First-principles data

Compound	Space group	System	Theory	Remark	Result
monoclinic Pd₄InSn	C2/m	-	DFT-r2SCAN	-	formation energy from the elements -0.47 eV per atom
hexagonal YAgZn₄	P6/mmm	-	DFT-r2SCAN	-	volume-normalized absorption cross section of a small nanosphere in water (400–700 nm) 24 μm²/μm³; volume-normalized absorption cross section of a small nanosphere in water (700–1350 nm) 3.5 μm²/μm³
tetragonal AgAu₂GeTe₄	I4̄2m	-	r2SCAN+rVV10	-	reflectance at 450 nm 32 %; reflectance at 550 nm 27 %; reflectance at 633 nm 25 %; reflectance at 650 nm 26 %
SrO(100) [Fm3̄m] covered by CuAl(101̄) [C2/m]	-	-	r2SCAN+rVV10	this method failed a lab check: work of separation	work of separation per unit area 1.27 J/m²
orthorhombic CsCaPdF₆	Imma	-	DFT-HSE06	-	largest sphere-integrated Pd moment magnitude 0.61 μ_B
monoclinic Pt₂Sn₃	P2₁/m	-	DFT-r2SCAN	-	electronic DOS in a window of about ±0.2 eV centered on the Fermi energy 0.332 states/eV per atom
(120) orthorhombic Sr₃Cl₂F₄ surface	Amm2	-	r2SCAN+rVV10	perhaps lowered by a distortion	surface energy per unit area 0.63 J/m²
solid solution of bromine in copper	-	-	DFT-r2SCAN	-	dγ_SF/dc -8.72 mJ/m² per at.%; stacking fault energy (SFE) of the pure host 51.1 mJ/m²; volume change per solute atom 11.8 Å^3
tetragonal Pb₁₂Ta₉O₂₀F₂₉	I4/m	-	DFT-r2SCAN	-	minimum Ta–O interatomic distance 1.87 Å; minimum Ta–F interatomic distance 1.95 Å; minimum Pb–F interatomic distance 2.29 Å
rhombohedral CaZn₃(CO₃)₄	R32	conduction-band electrons	HSE06+SOC	-	Seebeck coefficient at 300 K and a carrier concentration of 1e+18 cm⁻³ -556 μV K⁻¹; Seebeck coefficient at 300 K and a carrier concentration of 1e+19 cm⁻³ -359 μV K⁻¹; Seebeck coefficient at 300 K and a carrier concentration of 1e+20 cm⁻³ -173 μV K⁻¹; Seebeck coefficient at 300 K and a carrier concentration of 1e+21 cm⁻³ -53 μV K⁻¹
orthorhombic BaSbO₂Cl	Cmcm	substitutional tin impurity at the antimony site	r2SCAN with HSE06 band edges	-	zero-phonon line energy E_ZPL for capture of an electron by the defect with charge 0 2.54 eV; dFC (electron capture, initial charge state 0) 1.01 eV; ⟨ħω⟩ (e⁻ capture, initial q = 0) 50 meV; Huang–Rhys factor S (lower bound, electron capture, q = 0) 20.1; classical barrier for nonradiative electron capture in the 0 charge state 0.59 eV; peak emission energy Eem for electron capture at charge 0 (if radiative) 1.54 eV
orthorhombic ZrIrCu	Cmcm	pressure: 10 GPa	SevenNet-0 (machine-learned potential)	-	lowest optical phonon frequency at Γ (imaginary shown as negative) 66.66 cm⁻¹
InV2O6	P-1	at 600 K	r2SCAN+U	-	lattice heat conductivity 2.8 W m-1 K-1; κL (isotopically pure) 2.8 W m-1 K-1; lattice contribution to the thermal conductivity with 100 nm grains 2.4 W m-1 K-1; thermal diffusivity due to phonons 0.83 mm²/s; isochoric heat capacity Cv 3.31 MJ/(m³ K); anharmonic phonon line width in % of frequency (heat-capacity-weighted average) 6.2
orthorhombic La₂NiBi	Pnma	-	DFT-r2SCAN	-	formation energy from the elements -0.79 eV per atom
tetragonal Na₂CdSiSe₄	I4̄2m	-	LAK	-	formation energy from the elements -0.89 eV per atom
tetragonal BaTiO3	P4mm	O vacancy, site 1b at 0.5 0.5 0.04	r2SCAN with HSE06 band edges	further charges may be stable; By its imaginary polar vibration the perfect crystal would distort at 0 K, and these numbers are for the undistorted form	ZPL for capture of a valence-band hole (initial charge state +1) 3.11 eV; reorganization energy for hole capture by the q = +1 defect 0.63 eV; average phonon energy for hole capture in charge state +1 81 meV; S (Huang–Rhys, lower bound) for h⁺ capture at q = +1 7.8; classical hole capture barrier (q = +1) 2.45 eV; emission peak energy for radiative hole capture in charge state +1 2.48 eV